First-principles data

Task: estimate the r2SCAN with spin–orbit coupling result for Ge2SeS (R3m) (remark: The undoped crystal's own electrons and holes change the coefficient by 10 μV/K or more up to 10¹⁹ per cm³ at 600 K and up to 10²⁰ at 900 K, and the second set's often at heavier doping and lower temperature too. Those values, of which some even have their sign reversed, hang on the gap, and on giving electrons and holes the same relaxation time. r2SCAN usually makes a gap too narrow. HSE06 gives these bands a gap of 0.64 eV).
Answer: Seebeck coefficient S$_a$ of the undoped material at 300 K -525 uV/K, Seebeck coefficient S$_a$ of the undoped material at 600 K -313 uV/K, Seebeck coefficient S$_a$ of the undoped material at 900 K -237 uV/K, Seebeck coefficient along c at zero doping and T = 600 K 145 uV/K and Seebeck coefficient along c at zero doping and T = 900 K 104 uV/K

Q: What does HSE06 with spin–orbit coupling give for Ge$_2$TeSe (R3m, no. 160)?
A: The Seebeck coefficient S$_a$ of the undoped material at 300 K is -45 uV/K, the Seebeck coefficient S$_a$ of the undoped material at 600 K is -63 uV/K, the Seebeck coefficient S$_a$ of the undoped material at 900 K is -70 uV/K, the Seebeck coefficient along c at zero doping and T = 300 K is -324 uV/K, the Seebeck coefficient along c at zero doping and T = 600 K is -222 uV/K and the Seebeck coefficient along c at zero doping and T = 900 K is -183 uV/K.

Q: What does r2SCAN with spin–orbit coupling give for Sb$_2$SiTe$_4$ (R-3m, no. 166) (remark: The undoped crystal's own electrons and holes change the coefficient by 10 μV/K or more up to 10¹⁸ per cm³ at 300 K, up to 10¹⁹ at 600 K and up to 10²⁰ at 900 K, and the second set's often at heavier doping and lower temperature too. Those values hang on the gap, and on giving electrons and holes the same relaxation time. r2SCAN usually makes a gap too narrow. HSE06 gives these bands a gap of 0.13 eV)?
A: The Seebeck coefficient S$_a$ of the undoped material at 300 K is 35 uV/K, the Seebeck coefficient S$_a$ of the undoped material at 600 K is 44 uV/K and the Seebeck coefficient along c at zero doping and T = 300 K is 220 uV/K.

Q: What does r2SCAN with spin–orbit coupling give for Tb$_2$O$_2$Te (I4/mmm, no. 139)?
A: The intrinsic S at 900 K is 534 uV/K.

Q: What does r2SCAN with spin–orbit coupling give for AlTaS4 (P2/m) (remark: The undoped crystal's own electrons and holes change the coefficient by 10 μV/K or more up to 10¹⁸ per cm³ at 300 K, up to 10²⁰ at 600 K and up to 10²⁰ at 900 K, and the second set's often at heavier doping and lower temperature too. Those values, of which some even have their sign reversed, hang on the gap, and on giving electrons and holes the same relaxation time. r2SCAN usually makes a gap too narrow. HSE06 gives these bands a gap of 0.55 eV)?
A: The 300 K undoped thermopower along the axis of third-highest σ is -25 uV/K, the 600 K undoped thermopower along the axis of third-highest σ is 185 uV/K and the 900 K undoped thermopower along the axis of third-highest σ is 239 uV/K.

Q: What does r2SCAN with spin–orbit coupling give for BaIn (Cmcm) (remark: The undoped crystal's own electrons and holes change the coefficient by 10 μV/K or more up to 10²¹ per cm³ at 300 K, up to 10²¹ at 600 K and up to 10²¹ at 900 K, and the second set's often at heavier doping and lower temperature too. Those values, of which some even have their sign reversed, hang on the overlap, and on giving electrons and holes the same relaxation time. r2SCAN can close a real gap. HSE06 gives these bands no gap)?
A: The intrinsic S at 300 K is 6 uV/K, the intrinsic S at 600 K is -2 uV/K and the intrinsic S at 900 K is -12 uV/K.

Task: estimate the r2SCAN with spin–orbit coupling result for BiZnO$_2$F (P4mm, no. 99).
Answer: Seebeck coefficient S$_a$ of the undoped material at 900 K -175 uV/K and Seebeck coefficient along c at zero doping and T = 900 K -827 uV/K

Task: estimate the r2SCAN with spin–orbit coupling result for NdIrSi3 (I4mm) (remark: The undoped crystal's own electrons and holes change the coefficient by 10 μV/K or more up to 10²¹ per cm³ at 300 K, up to 10²¹ at 600 K and up to 10²¹ at 900 K, and the second set's often at heavier doping and lower temperature too. Those values hang on the overlap, and on giving electrons and holes the same relaxation time. In the DFT code and without spin-orbit coupling, HSE06 gives these bands no gap).
Answer: intrinsic S at 300 K 2 uV/K, intrinsic S at 600 K 4 uV/K and intrinsic S at 900 K 5 uV/K